DFT results

r2SCAN+rVV10 predicts that HgCd7Te8 (space group F-43m) has a Te vacancy formation energy E_vac at the surface of 1.51 eV.